Formula, Symmetry, System, Theory, Result
orthorhombic CaCrO₄, Cmcm, electrons as charge carriers, HSE06+SOC, highest power factor over relaxation time (300 K) 17 ×10¹⁰ W/(m K² s); highest power factor over relaxation time (600 K) 23 ×10¹⁰ W/(m K² s); highest power factor over relaxation time (900 K) 22 ×10¹⁰ W/(m K² s)
monoclinic TaVGe₄, C2/m, -, r²SCAN, quadrupole coupling size (V) 1.55 MHz; highest NQR line (V) 0.300 MHz
trigonal BiNiIO₆, P3̄1c, -, r²SCAN, "rms displacement at 298 K (Bi, c) 0.076 Å; rms displacement at 298 K (Bi, perpendicular to c) 0.080 Å; rms displacement at 298 K (Ni, c) 0.084 Å; rms displacement at 298 K (Ni, perpendicular to c) 0.065 Å; rms displacement at 298 K (I, c) 0.066 Å; rms displacement at 298 K (I, perpendicular to c) 0.057 Å"
orthorhombic CsKPdBr₄, Pmmm, -, r²SCAN+rVV10, elastic constant (C44) 5.3 GPa; elastic constant (C55) 8.6 GPa; elastic constant (C66) 7.2 GPa
orthorhombic V₉Ti₂Re, Cmmm, "(010) biaxial strain, ε = +1%", LDA, calculated band gap 0.0 eV
orthorhombic CaLu₂S₄, Pnma, -, r²SCAN shifted to the HSE06 gap, calculated onset above band gap 0.86 eV; onset of direct absorption at 10 per μm 3.98 eV; direct absorption at 589 nm 0.00 per μm; efficiency of an ideal solar cell 0.5 μm thick by direct absorption 2.8 %
Tl3Zn2MnF9, P-3m1, -, r²SCAN+U, energy above hull 0.0 meV/atom; density 7.45 g/cm³; formation energy with spin-orbit coupling -2.396 eV/atom
Mg6Ir3Zn, C2/m, -, r²SCAN, reflectance (450 nm) 47 %; reflectance (550 nm) 49 %; reflectance (633 nm) 51 %; reflectance (650 nm) 51 %